Simulation summary

compound; space group; system; method; remark; result
rhombohedral CeYSeS; R3m; -; r2SCAN; -; "magnitude of the S quadrupole coupling constant 0.429 MHz; highest ν_NQR(S) 0.215 MHz"
tetragonal Sc2VIr5B2; P4/mbm; -; r2SCAN; -; "Drude plasma energy ħΩ_p 2.39 eV; root mean square (RMS) electron velocity on the Fermi surface 3.62 ×10⁵ m/s; electrical resistivity times electron MFP 34.9 ×10⁻¹⁶ Ω m²; smallest intraband plasma frequency 0.63 eV; highest plasma frequency ω_p in any direction 4.04 eV; figure of merit ρλ along the optimal transport axis 12.5 ×10⁻¹⁶ Ω m²"
Rh4IrCu; C2/m; -; r2SCAN; -; cohesive energy E_c including the spin-orbit interaction 5.19 eV/atom
TlMnBr3; Pm-3m; -; PBEsol+DMFT; -; "largest lasting magnetic moment of any d shell in the paramagnetic regime 4.839 Bohr magnetons; maximum instantaneous local moment of a d shell 4.855 Bohr magnetons"
tetragonal BaAgZnGe2; I-4m2; -; r2SCAN; -; "V_zz(Ba) 3.31 ×10²¹ V/m²; EFG asymmetry parameter η at the Ba site 0.00; magnitude of the Ba quadrupole coupling constant 18.9 MHz; highest ν_NQR(Ba) 9.43 MHz; V_zz(Ag) -2.98 ×10²¹ V/m²; EFG asymmetry parameter η at the Ag site 0.00"
LiHgPuO5; C2/c; -; HSE06; -; theoretical band gap E_g 2.5 eV
monoclinic CuGaSTe; Cc; -; r2SCAN; -; "shear sound speed (polycrystalline) 2.481 km s⁻¹; Debye temperature from elastic wave velocities 291.4 K"
trigonal RbNaThCl6; P-31c; -; r2SCAN+rVV10; "has imaginary modes; without LO-TO splitting"; maximum zone-center phonon frequency (no LO-TO splitting) 295 cm-1
LaLuO3; R-3; at 300 K; r2SCAN; -; "intragranular κ_lat along the a axis (grain size 100 nm) 4.1 W/m-K; lattice contribution to the thermal conductivity along b within one grain of size 100 nm 4.1 W/m-K; intragranular κ_lat along the c axis (grain size 100 nm) 3.4 W/m-K"
Co4Pt3Mn2; C2/m; -3.6% biaxial strain in the (001) plane, other dimensions held; PBEsol; doubtful; "mean NN distance 2.426 Å; shortest center-to-vertex distance in the Pt coordination polyhedron 2.491 Å; d_max from Pt to its first coordination shell 2.737 Å"
Ca3Ag7Zn2; R-3m; -; r2SCAN; -; heat of formation -0.2 eV/atom
C12H8FeN10; C2/m; -; r2SCAN+rVV10; -; "mean Bader atomic volume of iron 7.6 Å3; mean Bader atomic volume of carbon 10.1 Å3; mean Bader atomic volume of nitrogen 15.4 Å3; mean Bader atomic volume of hydrogen 5.9 Å3"
rhombohedral Ta2V3Cr; R-3m; -; r2SCAN; -; "V_zz(Ta) -3.19 ×10²¹ V/m²; EFG asymmetry parameter η at the Ta site 0.00; magnitude of the Ta quadrupole coupling constant 245 MHz; highest ν_NQR(Ta) 52.4 MHz; V_zz(V) 2.61 ×10²¹ V/m²; EFG asymmetry parameter η at the V site 0.25"
orthorhombic ordered Mg0.25Zn0.75O; Pmn21; hydrogen at an interstitial site; DD-RSH-CAM; further charges may be stable; "charge-state transition level (+/-) referenced to the VBM 4.75 eV; charge-state transition level (+/-) under the CBM 0.14 eV"
tetragonal CoPt5Cu4; P4/mmm; -; r2SCAN; metallic, and in good metals electrons carry most of the heat; "ratio of bulk modulus to shear modulus 2.91; compressional wave velocity 4.44 km s⁻¹; transverse elastic wave velocity v_t 2.15 km s⁻¹; Debye-averaged speed of sound 2.42 km s⁻¹; Debye temperature 303 K; minimum lattice thermal conductivity 0.86 W/m-K"
monoclinic C4H14ClErO9; C2/c; -; r2SCAN+rVV10; -; "single-crystal elastic constant C11 78.5 GPa; single-crystal elastic constant C12 35.1 GPa; single-crystal elastic constant C13 30.3 GPa; single-crystal elastic constant C22 42.4 GPa; single-crystal elastic constant C23 14.2 GPa; single-crystal elastic constant C33 56.9 GPa"